VFePt6 (P4/mmm)
functional: DFT-r2SCAN
absorptive part ε2 of the interband dielectric function averaged from 800 to 2500 nm: 54

ordered BaGa2.5Al1.5 (No. 115)
functional: DFT-r2SCAN
absorptive part ε2 of the interband dielectric function averaged from 800 to 2500 nm: 27

IrMn3 (No. 123)
functional: DFT-r2SCAN
absorptive part ε2 of the interband dielectric function averaged from 800 to 2500 nm: 26

As3Co2Pd4 (No. 38)
functional: DFT-r2SCAN
absorptive part ε2 of the interband dielectric function averaged from 800 to 2500 nm: 35

Hf2Ru3Ga (P4/mmm)
functional: DFT-r2SCAN
absorptive part ε2 of the interband dielectric function averaged from 800 to 2500 nm: 10

MgScZn (No. 194)
functional: DFT-r2SCAN
absorptive part ε2 of the interband dielectric function averaged from 800 to 2500 nm: 18

InNbTi2 (No. 123)
functional: DFT-r2SCAN
absorptive part ε2 of the interband dielectric function averaged from 800 to 2500 nm: 29

Ba3Pt2Sb4 (No. 12)
functional: r²SCAN+rVV10
absorptive part ε2 of the interband dielectric function averaged from 800 to 2500 nm: 13

NbTi2Zn2 (No. 2)
functional: DFT-r2SCAN
absorptive part ε2 of the interband dielectric function averaged from 800 to 2500 nm: 45

Ir2Lu5 (No. 15)
functional: DFT-r2SCAN
absorptive part ε2 of the interband dielectric function averaged from 800 to 2500 nm: 37

AgMgRu2Y4 (No. 166)
functional: DFT-r2SCAN
absorptive part ε2 of the interband dielectric function averaged from 800 to 2500 nm: 27

Al4NiRu3 (No. 47)
functional: DFT-r2SCAN
absorptive part ε2 of the interband dielectric function averaged from 800 to 2500 nm: 23

NbRu4Y3 (No. 123)
functional: DFT-r2SCAN
absorptive part ε2 of the interband dielectric function averaged from 800 to 2500 nm: 31

AlBa2In4Mg3 (No. 115)
functional: DFT-r2SCAN
absorptive part ε2 of the interband dielectric function averaged from 800 to 2500 nm: 24

CoHfSc2 (No. 62)
functional: DFT-r2SCAN
absorptive part ε2 of the interband dielectric function averaged from 800 to 2500 nm: 31

SrMg2Si2 (P21/m)
functional: DFT-r2SCAN
absorptive part ε2 of the interband dielectric function averaged from 800 to 2500 nm: 10